Computed values

cubic As4Sc3 in No. 220 (lattice parameters set to U3As4 values) was studied in HSEsol, where its density of states N(E) averaged over approximately EF ± 0.4 eV equals 0.571 states/eV per atom.
A neutral Rh-site vacancy (VRh) in tetragonal PtRhScY in No. 99 (32-atom supercell) was studied in HSE06, where its density of states N(E) averaged over approximately EF ± 0.4 eV equals 0.418 states/eV per atom.
Nb substituting for Hf (site 2 of 3) in Hf3Ti3C2N4 in P3m1 (1 in 12) was studied in PBEsol, where its density of states N(E) averaged over approximately EF ± 0.4 eV equals 0.310 states/eV per atom.
Within r2SCAN-L, a neutral Mg vacancy (next to 8 Mg and 4 Pt) in Mg5Pt2 in P-1 (28-atom cell) is found to have a density of states N(E) averaged over approximately EF ± 0.4 eV of 0.360 states/eV per atom.
Within HSE06+D3(BJ), trigonal HfS8Sn2V in No. 156 (spin-restricted) is found to have a density of states N(E) averaged over approximately EF ± 0.4 eV of 0.190 states/eV per atom and a relative energy vs. FM start of 801.1 meV per V atom.
Within HSE06, triclinic CoFe8PdPt6 in No. 2 (pressure: 20 GPa) is found to have a density of states N(E) averaged over approximately EF ± 0.4 eV of 0.217 states/eV per atom, a spin polarization near the Fermi level of -26.17 % and a largest atomic spin magnetic moment of 3.509 μ_B.
tetragonal Al7Ir2Ni3Pt2 in No. 123 was studied in LDA, where its density of states N(E) averaged over approximately EF ± 0.4 eV equals 0.331 states/eV per atom.
Within WC, an Ir-on-Mn substitution (IrMn) in full-Heusler Co2GeMn (25% Ir doping) is found to have a density of states N(E) averaged over approximately EF ± 0.4 eV of 0.602 states/eV per atom, a spin polarization near the Fermi level of 3.60 %, a total spin magnetic moment of the cell of 18.43 μ_B and a largest atomic spin magnetic moment of 2.983 μ_B.
An Al-on-Si substitution (AlSi) in hexagonal Mn2Ni3Si in No. 194 (1 out of 6) was studied in HSE06, where its density of states N(E) averaged over approximately EF ± 0.4 eV equals 0.327 states/eV per atom, its spin polarization near the Fermi level equals -0.32 %, its total spin magnetic moment of the cell equals 55.97 μ_B and its largest atomic spin magnetic moment equals 4.235 μ_B.
Within HSE03, a Fe-on-vanadium substitution (Fe_V) in tetragonal B2Mg2Rh5V in No. 127 (1 out of 4) is found to have a density of states N(E) averaged over approximately EF ± 0.4 eV of 0.221 states/eV per atom, a spin polarization near the Fermi level of 16.84 %, a total spin magnetic moment of the cell of 5.878 μ_B and a largest atomic spin magnetic moment of 3.696 μ_B.
Within r²SCAN, tetragonal Nb3Sc4Si4V in No. 121 is found to have a density of states N(E) averaged over approximately EF ± 0.4 eV of 0.752 states/eV per atom and a maximum zone-centre phonon frequency ω_max of the modelled cell of 339.2 cm⁻¹.
A neutral H interstitial defect (H_i) in tetragonal AgAl5 in No. 123 (24-atom supercell) was studied in HSE06 (remark: doubtful), where its density of states N(E) averaged over approximately EF ± 0.4 eV equals 0.290 states/eV per atom.